Calculated properties

With r2SCAN, harmonic, at constant volume, we obtain for NbNi2Ir (Cmcm) a r²SCAN-calculated harmonic lattice heat capacity Cv at 298 K of 93.2 J/(mol K).

Calculations on B1 La1 Li1 Pd6 (F-43m, #216) (element: Li) with r2SCAN, harmonic, at constant volume yield a r²SCAN-calculated harmonic lattice heat capacity Cv at 298 K of 207.0 J/(mol K).